Computed values

cubic K₃MoBr₆ in Fm3̄m, No. 225 / AM05 (remark: another spin order may be lower) / net moment per formula unit: 3.0 μB
monoclinic Na(NH₃)NH₂ in Cm, No. 8 / r²SCAN / net magnetic moment: 0.00 μB/formula unit
Ta3CrRu4 in Im-3m / AM05 (remark: another spin order may be lower) / magnetic moment: 3.86 μB/formula unit
BaNi2Zn3Al6 in P6/mmm / GGA-PBEsol / net moment per formula unit: 0.00 μB
hexagonal Sc₂Zn in P6₃/mmc, No. 194 / r²SCAN / magnetic moment: 0.00 μB/formula unit
tetragonal FeHf₂Ga₂ in P4/mbm, No. 127 / r²SCAN (remark: another spin order may be lower) / total magnetic moment per formula unit: 1.66 μB
cubic CoSc₂O₄ in Fd3̄m, No. 227 / r2SCAN+U / magnetic moment: 0.00 μB per formula unit
monoclinic KLiVF₆ in C2, No. 5 / r2SCAN+U / total spin moment: 1.00 μB per formula unit
BaSnGe in P21/c / r²SCAN / net magnetic moment: 0.00 μB per formula unit
tetragonal IrAuIn₄ in P4/mmm, No. 123 / r²SCAN / total spin moment: 0.00 μB/formula unit
trigonal GaSn₃I₅Cl₄ in P3̄, No. 147 / r²SCAN / total magnetic moment: 0.00 μB/formula unit
monoclinic BaSr₂MoSe₆ in P2, No. 3 / r²SCAN / magnetic moment: 0.00 μB per formula unit
TcH2Br6 in C2/c / r2SCAN+rVV10 / net moment per formula unit: 0.00 μB
tetragonal FePbGe in P4₂/mcm, No. 132 / GGA-PBEsol (remark: another spin order may be lower) / magnetic moment: 1.70 μB per formula unit
rhombohedral Ti₁₂Ga₈N₃ in R32, No. 155 / r²SCAN / magnetic moment: 0.00 μB per formula unit
rhombohedral Bi₂RuAlO₆ in R3̄, No. 148 / WC (remark: another spin order may be lower) / magnetic moment per formula unit: 0.96 μB
NaMnSi2O6 in C2/c / BLYP / magnetic moment per formula unit: 4.0 μB
tetragonal Hf₃Ir₄Al in P4/mmm, No. 123 / GGA-PBEsol / total spin moment: 0.00 μB per formula unit
rhombohedral Y₂Cu₃Zn₁₄ in R3̄m, No. 166 / r²SCAN / net magnetic moment: 0.00 μB per formula unit
tetragonal Ba₄BiAsO in I4mm, No. 107 / r2SCAN+rVV10 / magnetic moment: 0.00 μB/formula unit
Ba2EuSbO6 in Fm-3m / r2SCAN+D3 / magnetic moment: 6.0 μB/formula unit
hexagonal V₂TaMoS₈ in P6̄m2, No. 187 / PBE+D3(BJ) (remark: another spin order may be lower) / magnetic moment: 1.91 μB per formula unit
La2Pd6B in Fm-3m / r²SCAN / total spin moment: 0.00 μB per formula unit
monoclinic HfZrTa₂O₉ in Pm, No. 6 / r²SCAN / magnetic moment: 0.00 μB/formula unit